DFT results

With r2SCAN meta-GGA, we obtain for V5Cr (Cmmm, orthorhombic) an interband ε_2 at 0.5 eV of 69, an interband ε_2 at 0.75 eV of 38, an interband ε_2 at 1 eV of 29, an interband ε_2 at 1.25 eV of 23, an interband ε_2 at 1.5 eV of 20 and an interband ε_2 at 2 eV of 22. Calculations on MgRh6Sb4 (P-6m2, hexagonal) with r2SCAN meta-GGA yield an interband ε_2 at 0.5 eV of 44, an interband ε_2 at 0.75 eV of 29, an interband ε_2 at 1 eV of 27, an interband ε_2 at 1.25 eV of 24, an interband ε_2 at 1.5 eV of 22 and an interband ε_2 at 2 eV of 17. Calculations on Y2Au4ZnAl3 (P-4m2, tetragonal) with r2SCAN meta-GGA yield an interband ε_2 at 3 eV of 9.4 and an interband ε_2 at 5 eV of 7.8. Calculations on Ca2IrC2 (P-3m1, trigonal) with r2SCAN meta-GGA yield an interband ε_2 at 3 eV of 6.0 and an interband ε_2 at 5 eV of 5.3. With r²SCAN+rVV10, we obtain for Pd2PtTe6 (C2/m) an interband ε_2 at 3 eV of 9.8 and an interband ε_2 at 5 eV of 5.4. With r2SCAN meta-GGA, we obtain for La2PdPt3Ga2 (P3m1, trigonal) an interband ε_2 at 3 eV of 11 and an interband ε_2 at 5 eV of 7.6. Calculations on Ba2SrCaAg (P4/mmm) with r2SCAN meta-GGA yield an interband ε_2 at 0.5 eV of 51, an interband ε_2 at 0.75 eV of 33, an interband ε_2 at 1 eV of 31, an interband ε_2 at 1.25 eV of 18, an interband ε_2 at 1.5 eV of 13 and an interband ε_2 at 2 eV of 5.0. Calculations on CaAgZn10 (Pmmm, orthorhombic) with r2SCAN meta-GGA yield an interband ε_2 at 0.5 eV of 117, an interband ε_2 at 0.75 eV of 62, an interband ε_2 at 1 eV of 39, an interband ε_2 at 1.25 eV of 34, an interband ε_2 at 1.5 eV of 30 and an interband ε_2 at 2 eV of 25. With r2SCAN meta-GGA, we obtain for YCrIn5 (P4/mmm, tetragonal) an interband ε_2 at 0.5 eV of 45, an interband ε_2 at 0.75 eV of 43, an interband ε_2 at 1 eV of 31, an interband ε_2 at 1.25 eV of 29, an interband ε_2 at 1.5 eV of 28 and an interband ε_2 at 2 eV of 25. Calculations on ScPd3Ga (Cmcm, orthorhombic) with r2SCAN meta-GGA yield an interband ε_2 at 0.5 eV of 71, an interband ε_2 at 0.75 eV of 40, an interband ε_2 at 1 eV of 24, an interband ε_2 at 1.25 eV of 15, an interband ε_2 at 1.5 eV of 12 and an interband ε_2 at 2 eV of 13. With r2SCAN meta-GGA, we obtain for TiRhZn2 (Pmmn, orthorhombic) an interband ε_2 at 3 eV of 15 and an interband ε_2 at 5 eV of 8.3. Calculations on InTaS2 (P-6m2, hexagonal) with r2SCAN meta-GGA yield an interband ε_2 at 0.5 eV of 45, an interband ε_2 at 0.75 eV of 39, an interband ε_2 at 1 eV of 33, an interband ε_2 at 1.25 eV of 12, an interband ε_2 at 1.5 eV of 5.6 and an interband ε_2 at 2 eV of 10.